| Formula | Symmetry | Method | Remark | Result |
|---|---|---|---|---|
| Tl$_2$InCrI$_6$ | R$\bar{3}$ | DFT-r2SCAN | - | total magnetic moment per formula unit 0.00 μB |
| TbFeO$_3$ | Pnma | PBE+U | in its own antiferromagnetic order; 4f moments left out | magnetic moment per formula unit 0.00 μB |
| Sn$_3$Ge$_5$Si$_2$O$_{20}$ | Cmm2 | DFT-r2SCAN | - | magnetic moment per formula unit 0.00 μB |
| CaMnO$_3$ | R$\bar{3}$c | r2SCAN+U | - | magnetic moment 0.00 μB per formula unit |
| RuFe | R$\bar{3}$m | WC | not the ground state | net moment 1.87 μB per formula unit |
| MgFeTiO$_4$ | P4$_1$ | r2SCAN+U | - | net moment 0.00 μB/formula unit |
| EuB$_2$O$_3$F$_2$ | P31m | r2SCAN+rVV10 | the magnetic order is undecided | net magnetic moment 7.00 μB/formula unit |
| Zr3Al2 | P42/mnm | r2SCAN+rVV10 | the magnetic order is undecided | net moment 0.24 μB/formula unit |